Simulation summary

| Crystal | Symmetry | System | Theory | Remark | Result |
|---|---|---|---|---|---|
| Zn₁₅SiSe₆S₁₀ | R3m, no. 160 | - | DFT (r2SCAN) | - | electronic permittivity by r2SCAN 6.14 |
| Nb₄Ti₂O | C2/m, no. 12 | - | DFT (r2SCAN) | - | volume 16 Å³ per atom |
| Sn₄SSe₂Te | P4/mmm, no. 123 | - | DFT (r2SCAN) | - | formation energy -0.3 eV per atom |
| discandium carbide | P3̄m1, no. 164 | ε_biax = -0.75% in the (0001) plane | DFT (r2SCAN) | - | density of states within about 0.2 eV of the Fermi level 0.753 states/eV per atom; mean Fermi velocity 2.227 10⁵ m/s; energy relative to the unstrained cell 1.579 meV/atom; mean in-plane stress, positive in tension -1.951 GPa |
| V₂HfCeO₆ | P1, no. 1 | - | hybrid DFT (HSE06) | - | sizes of the largest moments within atomic spheres (V) 2.18 μB; sizes of the largest moments within atomic spheres (Ce) 0.91 μB |
| FeNbB | Pnma, no. 62 | - | DFT (r2SCAN) | - | formation energy -0.5 eV per atom |
| RbLi₂PS₄ | I4̄2m, no. 121 | - | DFT (PBEsol) | - | static dielectric constant 7 |
| indium orthovanadate-III(110) slab | - | top layer O, then V and 2 O, from the bulk band edges | hybrid DFT (HSE06) | - | surface electron affinity 6.5 eV |
| Lu₄Ca₃O₉ | R3, no. 146 | - | DFT (r2SCAN) | - | strongest infrared line 360 cm-1; strongest infrared line's intensity 3733 km/mol; total infrared intensity 12052 km/mol; highest polar longitudinal frequency 672 cm-1 |
| In₂AgPSe₂ | I4̄m2, no. 119 | conduction electrons | r²SCAN + SOC | The undoped crystal's own electrons and holes change the coefficient by 10 μV/K or more up to 10¹⁸ per cm³ at 600 K and up to 10¹⁸ at 900 K, and the second set's often at heavier doping and lower temperature too. Those values hang on the gap, and on giving electrons and holes the same relaxation time. r2SCAN usually makes a gap too narrow. HSE06 gives these bands a gap of 0.81 eV | highest power factor over relaxation time (300 K) 0.93 ×10¹⁰ W/(m K² s); highest power factor over relaxation time (600 K) 2.6 ×10¹⁰ W/(m K² s); highest power factor over relaxation time (900 K) 5.0 ×10¹⁰ W/(m K² s) |
| Ba4Nb2TeO12 | R3m | - | DFT (r2SCAN) | - | gap slope with pressure 20.9 meV/GPa; calculated gap slope with log volume -2.24 eV; calculated least direct gap slope with log volume -2.48 eV; hydrostatic bulk modulus 108 GPa |
| Mg₂SeTe | P4/mmm, no. 123 | +3.38% [100]/[001] shear strain | MACE-MPA-0 (machine-learned potential) | - | energy relative to the unstrained cell 2.752 meV/atom; shear stress 1.095 GPa |